{"compound": "monoclinic MoMnSr2O6", "method": "r2SCAN+U", "valence-band separation Ev1 − Ev2 within the VBM spin channel [eV]": 0.00}